Computed values

We ran r2SCAN+rVV10 shifted to the HSE06 gap on GaSe2 in P1 and found that its static index of refraction (electronic only) is 2.87, its high-frequency dielectric constant is 8.23, its real refractive index (589 nm) is 3.32, its optical birefringence (λ → ∞) is 0.786, its refractive-index anisotropy at 589 nm is 1.341 and its direct absorption onset at α = 1 μm⁻¹ is 1.67 eV.